First-principles data

Task: estimate the r2SCAN+rVV10+SOC result for MgPtIn (F$\bar{4}$3m, cubic).
Answer: cell volume 248.7 Å³, number of formula units Z 4 and volume per atom 20.72 Å³

Q: What does rVV10 give for V$_{3}$Te$_{2}$ (I4/mmm, tetragonal)?
A: The cell volume is 199.8 Å³ and the number of formula units Z is 2.

Q: What does PET-MAD-S 1.6 (machine-learned potential) give for LaGaPBi (C222$_{1}$, orthorhombic)?
A: The cell volume (16 atoms) is 412.5 Å³.

Task: estimate the r2SCAN+U+rVV10 result for TaVO$_{5}$ (P4/n, tetragonal).
Answer: cell volume 176.8 Å³ and number of formula units Z 2

Task: estimate the r2SCAN result for ordered Ga$_{0.25}$In$_{0.75}$N (P$\bar{4}$3m, cubic).
Answer: cell volume (8 atoms) 115.6 Å³

Task: estimate the PBEsol result for MoGeO$_{4}$ (P$\bar{4}$2$_{1}$m, tetragonal) (remark: doubtful).
Answer: cell volume (Z = 2) 124.5 Å³

Task: estimate the SevenNet-0 (machine-learned potential) result for Mn$_{2}$Ge$_{4}$SeTe$_{5}$ (C2/m, monoclinic) (remark: not the ground state).
Answer: cell volume 618.7 Å³, number of formula units Z 2 and volume per atom 25.78 Å³

Task: estimate the r2SCAN result for Ag3CuBr8 (R-3m).
Answer: cell volume (hexagonal axes, Z = 3) 918.2 Å³ and volume per atom 25.51 Å³

Q: What does r2SCAN give for TiCoGeH (P4/nmm, tetragonal)?
A: The cell volume (Z = 2) is 85.60 Å³.

Task: estimate the r2SCAN result for SrSb$_{2}$ (P2$_{1}$/m, monoclinic).
Answer: cell volume 195.4 Å³, number of atoms in the cell 6 and volume per atom 32.57 Å³

Task: estimate the HSE06 result for Nb$_{2}$PtAu (I4/mmm, tetragonal).
Answer: cell volume 132.4 Å³, number of atoms in the cell 8 and volume per atom 16.54 Å³

Task: estimate the r2SCAN+D3(BJ)-ATM result for WMoSSe$_{3}$ (P2$_{1}$/m, monoclinic).
Answer: cell volume 242.5 Å³ and number of formula units Z 2

Task: estimate the PET-OMat-S (machine-learned potential) result for Pb$_{4}$PtS$_{2}$Se$_{3}$ (R3m, rhombohedral).
Answer: cell volume (hexagonal axes, 30 atoms) 775.2 Å³ and volume per atom 25.84 Å³

Task: estimate the MACE-MPA-0 (machine-learned potential) result for LuLaTa$_{2}$O$_{8}$ (P2, monoclinic).
Answer: cell volume 159.2 Å³, number of formula units Z 1 and volume per atom 13.27 Å³

Task: estimate the r2SCAN+U result for Ag3NpI2Br6 (C2/m).
Answer: cell volume (24 atoms) 764.6 Å³

Q: What does r2SCAN give for ScGe$_{2}$ (Fddd, orthorhombic)?
A: The cell volume (Z = 8) is 469.9 Å³.

Task: estimate the BLYP result for orthorhombic SrPbLa₄O₈ (No. 38).
Answer: cell volume (Z = 2) 525.6 Å³

Q: What does PET-MAD-S 1.6 (machine-learned potential) give for InGaNAs (P3m1, trigonal)?
A: The cell volume is 75.84 Å³ and the number of formula units Z is 1.

Task: estimate the r2SCAN result for CeGeO4 (I41/amd).
Answer: cell volume (24 atoms) 325.9 Å³

Q: What does r2SCAN+rVV10 give for Cs$_{2}$AsBrCl$_{6}$ (Fm$\bar{3}$m, cubic)?
A: The cell volume (40 atoms) is 1235 Å³ and the volume per atom is 30.88 Å³.

Q: What does Stillinger-Weber (force field) give for CdHg$_{4}$Te$_{5}$ (I$\bar{4}$m2, tetragonal)?
A: The cell volume is 675.0 Å³, the number of formula units Z is 2 and the volume per atom is 33.75 Å³.

Task: estimate the r2SCAN result for Ag$_{3}$Au$_{6}$Zn (P2$_{1}$/m, monoclinic).
Answer: cell volume 342.0 Å³ and number of atoms in the cell 20

Q: What does r2SCAN give for PbCu$_{2}$SiS$_{4}$ (P3$_{2}$21, trigonal)?
A: The cell volume is 480.5 Å³, the number of atoms in the cell is 24 and the volume per atom is 20.02 Å³.

Q: What does r2SCAN+D3(BJ)-ATM give for YInO3 (Pnma)?
A: The cell volume is 256.9 Å³ and the number of formula units Z is 4.